## MnGaSe3 (Pnma), (100) surface, ending in Se over Se and Mn
DFT (r2SCAN) results
directionally averaged tensile surface stress: 0.2 N/m

## Zn₃(AsO₄)₂ (No. 14), temp. 300 K
DFT (r2SCAN) results
a-axis lattice thermal conductivity: 1.5 W/(m K)
b-axis lattice thermal conductivity: 1.0 W/(m K)
c-axis lattice thermal conductivity: 1.3 W/(m K)

## Hg in Co at 400 K
DFT (r2SCAN) results
segregation free energy at grain boundaries (ΔF_seg): -0.961 eV
segregation energy at the most favorable site: -1.405 eV
solute misfit volume: 9.126 Å^3

## Sr₂Bi₂O₂Te₃ (No. 12), neutral vacant Te site (4-fold site), relative to the pure elements, supercell of 27 atoms
hybrid DFT (HSE06) results
remark: doubtful: it includes the strain energy of another functional's geometry
defect formation energy: 1.8 eV

## Sc3PO2 (C2/c)
DFT (r2SCAN) results
mean O-site bond distance (CN = 6): 2.350 Å

## BaMgAu₂ (No. 166)
DFT (r2SCAN) results
basal-plane resistivity due to electron-phonon scattering at room temperature: 13.66 μΩ·cm
phonon-limited resistivity along the c axis at room temperature: 32.87 μΩ·cm
λ_ep: 0.343
average distance an electron travels between collisions at room temperature: 9.781 nm

## SrAu3Al2 (Cmcm)
DFT (r2SCAN) results
spectral width of the indefinite-permittivity range: 0.00 eV
average interband ε₂ between 800 and 2500 nm: 35

## double perovskite La₂ZnIrO₆
PBEsol+U results
strongest infrared line wavenumber: 559 cm-1
intensity of the strongest IR band: 1073 km/mol
total integrated IR intensity: 8685 km/mol
maximum polar-mode LO frequency ω_LO: 633 cm-1